Computed values

[PBE] YTaO4 (P-4m2): cell volume (Z = 1) = 70.05 Å³